crystal  symmetry  theory  remark  result
SnSeS  P3m1  r²SCAN+D3(BJ)  -  cell volume (Z = 2) 147.6 Å³
BP  P-6m2, No. 187  rev-vdW-DF2  -  cell volume (Z = 2) 63.77 Å³
HgCdSSe  P3m1, No. 156  DFT (PBE)  -  cell volume 113.2 Å³; number of formula units Z 1
Al4RhCo  Cmmm, No. 65  DFT (r2SCAN)  -  cell volume 159.5 Å³; number of atoms in the cell 12; volume per atom 13.29 Å³
CoTaZr  Fmmm, No. 69  DFT (r2SCAN)  -  cell volume (Z = 8) 397.0 Å³; volume per atom 16.54 Å³
Ag3CdLaSi2  Amm2, No. 38  DFT (PBEsol)  -  cell volume (14 atoms) 264.7 Å³; volume per atom 18.91 Å³
Nb2Cd3Bi4  P-43m  DFT (PBEsol)  -  cell volume (9 atoms) 275.4 Å³
kesterite Cu2ZnSnSe4  I-4  r²SCAN+rVV10  -  cell volume (16 atoms) 364.3 Å³
CdBr3  C2  MS-PBEl  -  cell volume (16 atoms) 731.6 Å³; volume per atom 45.73 Å³
Al6Si6B7N7Se6  P3  r²SCAN+rVV10  -  cell volume 558.7 Å³; number of formula units Z 1
SnTiSrBaO6  F-43m, No. 216  DFT (r2SCAN)  -  cell volume 521.5 Å³; number of atoms in the cell 40
Mo2NbZrGe2  P4mm, No. 99  DFT (r2SCAN)  -  cell volume (Z = 1) 101.7 Å³
stannite ZnAg2GeS4  -  PET-OMAD-S (machine-learned potential)  -  cell volume 333.8 Å³; number of atoms in the cell 16
Zn2HgSe3  Cc, No. 9  DFT (r2SCAN)  -  cell volume 594.0 Å³; number of atoms in the cell 24
WTi4Sb  Cmmm, No. 65  DFT (r2SCAN)  -  cell volume (12 atoms) 205.2 Å³; volume per atom 17.10 Å³
CaLaCrVO6  Pc  r²SCAN+U  -  cell volume 226.2 Å³; number of formula units Z 2
TaSbO5  P2/m  DFT (PBEsol)  -  cell volume 170.8 Å³; number of formula units Z 2; volume per atom 12.20 Å³
InAgI2  I4/mcm, No. 140  rev-vdW-DF2  -  cell volume 525.9 Å³; number of atoms in the cell 16
SnPt2Ti2Ge  Pm, No. 6  DFT (r2SCAN)  -  cell volume 447.6 Å³; number of formula units Z 4
ZnIn2GeN4  I-42m  HSE06+D3  -  cell volume (16 atoms) 208.2 Å³; volume per atom 13.01 Å³
AlGa4In2ScAs8  Pm, No. 6  hybrid DFT (HSE06)  -  cell volume (Z = 1) 399.5 Å³; volume per atom 24.97 Å³
Ga2AlN3  Cmc2_1, No. 36  DFT (PBEsol)  -  cell volume (Z = 4) 265.4 Å³
Mo4Sm4O11  Pbam, No. 55  r²SCAN+U  -  cell volume (76 atoms) 1022 Å³; volume per atom 13.45 Å³
zinc-blende SiGe  -  DFT (r2SCAN)  -  cell volume 170.3 Å³; number of formula units Z 4
GaZnTiMg  Pmmm, No. 47  DFT (r2SCAN)  -  cell volume 63.98 Å³; number of formula units Z 1
Co2BaSi2O8  P1, No. 1  PBE+U  -  cell volume (Z = 1) 203.2 Å³
MoFe3O6  R-3, No. 148  r²SCAN+U  -  cell volume (hexagonal axes, Z = 3) 336.9 Å³
ZnSnAsP  Cc  DFT (PBEsol)  -  cell volume 377.5 Å³; number of atoms in the cell 16
Ga2S3  R-3c  DFT (r2SCAN)  -  cell volume (hexagonal axes, Z = 6) 545.5 Å³
Hg5MgSe4Te2  P3m1, No. 156  PET-OMAD-S (machine-learned potential)  -  cell volume 364.0 Å³; number of atoms in the cell 12
C14N2H6TeSe  P1, No. 1  HSE06+D3(BJ)  doubtful: the cell isn't fully relaxed  cell volume 287.6 Å³; number of formula units Z 1
NbC  P6_3/mmc, No. 194  CHGNet 0.3.0 (machine-learned potential)  -  cell volume (Z = 2) 53.93 Å³